First-principles data

With r2SCAN meta-GGA, we obtain for Nb3InO9 in P2_1 a calculated density of 5.66 g/cm3, a signed distance to the hull of all other phases (positive above) of 58 meV atom⁻¹ and an atomisation energy per atom of 6.29 eV per atom.
With HSE06 hybrid DFT, we obtain for CdCaSrAsSb in Cmc2_1 a calculated density of 4.889 g/cm3, a mean NN distance of 2.886 angstrom, a length of lattice vector a of 4.522 angstrom, a b-axis length of 17.20 angstrom, a lattice parameter c of 7.629 angstrom and a mean Cd–neighbor distance (4 nearest neighbors) of 2.831 angstrom.